First-principles data

At the r2SCAN+U level, Cr2Ba2FrF11 [No. 139] shows an energy above hull of 0.0 meV/atom, a density of 4.82 g/cm³ and a formation energy with spin-orbit coupling of -3.547 eV/atom.